First-principles data

Rh<sub>2</sub>TaSi (#63) | r²SCAN | conventional cell volume (Z = 4) 230.4 Å³
ordered CdS₀.₂₅Se₀.₂₅Te₀.₅ (Pmm2) | rVV10 (remark: doubtful: two programs disagree under rVV10) | conventional cell volume (8 atoms) 215.4 Å³